First-principles data

## CoAsS (cobalt sulfarsenide) (P2_13)
PBEsol results
volume of the conventional unit cell (12 atoms): 166.0 Å³

## B20 manganese monosilicide (P2_13)
PBE results
volume of the conventional unit cell (8 atoms): 92.24 Å³

## SrAlSiN3 (P2_1)
vdW-DF2 results
volume of the conventional unit cell: 157.7 Å³
number of atoms in the cell: 12
volume per atom: 13.14 Å³

## CsSc4Fe2Te2 (P4/mmm)
r²SCAN results
volume of the conventional unit cell: 243.0 Å³
number of formula units Z: 1

## MnPt2Co3 (C2/m)
MACE-MPA-0 (machine-learned potential) results
volume of the conventional unit cell (Z = 2): 156.6 Å³

## InAl2Ga2Sb5 (Imm2)
PBEsol results
volume of the conventional unit cell: 600.3 Å³
number of formula units Z: 2
volume per atom: 30.01 Å³

## CaCo2As2 (I4/mmm)
PBEsol results
volume of the conventional unit cell: 157.8 Å³
number of atoms in the cell: 10
volume per atom: 15.78 Å³

## Mn3Pt (Pm-3n)
PBEsol results
volume of the conventional unit cell (Z = 2): 93.97 Å³

## Ca2CoRhH6 (Fm-3m)
r²SCAN results
volume of the conventional unit cell: 365.6 Å³
number of formula units Z: 4

## SnSi2 (I4_1/amd)
LDA results
volume of the conventional unit cell (Z = 4): 229.4 Å³

## AgGa3As2Te2 (P-4m2)
PET-MAD-S 1.6 (machine-learned potential) results
volume of the conventional unit cell: 212.9 Å³
number of formula units Z: 1
volume per atom: 26.62 Å³

## L10 AuCu (P4/mmm)
HSE06 results
volume of the conventional unit cell: 29.64 Å³
number of atoms in the cell: 2
volume per atom: 14.82 Å³

## Mg2Ga6Sn (Imm2)
r²SCAN results
volume of the conventional unit cell: 359.8 Å³
number of atoms in the cell: 18

## V2CrAl (F-43m)
r²SCAN results
volume of the conventional unit cell (16 atoms): 226.6 Å³

## InAl3As4 (Pm)
MACE-MPA-0+D3(BJ) (machine-learned potential) results
volume of the conventional unit cell: 192.8 Å³
number of formula units Z: 1

## CdTlSbS (R3m)
r²SCAN results
volume of the conventional unit cell (hexagonal axes): 375.3 Å³
number of formula units Z: 3

## Ti3VCN3 (Pmm2)
SevenNet-l3i5 (machine-learned potential) results
volume of the conventional unit cell (8 atoms): 76.25 Å³
volume per atom: 9.532 Å³

## SrAl2TiO6 (P4/mmm)
PET-OMAD-S (machine-learned potential) results
volume of the conventional unit cell (Z = 1): 98.02 Å³
volume per atom: 9.802 Å³

## Mg2CuAgSb2 (P-4m2)
r²SCAN results
volume of the conventional unit cell (6 atoms): 128.0 Å³
volume per atom: 21.33 Å³

## MgScNO (Pmma)
MACE-MPA-0 (machine-learned potential) results
volume of the conventional unit cell: 100.3 Å³
number of atoms in the cell: 8

## MgZr3Pd4 (Im-3m)
r²SCAN results
volume of the conventional unit cell (16 atoms): 288.8 Å³

## MnFePd6 (P4/mmm)
r²SCAN results
volume of the conventional unit cell: 117.0 Å³
number of atoms in the cell: 8

## Na2CaPbBr6 (R3)
r²SCAN results
volume of the conventional unit cell (hexagonal axes): 968.5 Å³
number of formula units Z: 3

## Ti3Ga (I4/mmm)
r²SCAN results
volume of the conventional unit cell: 130.5 Å³
number of atoms in the cell: 8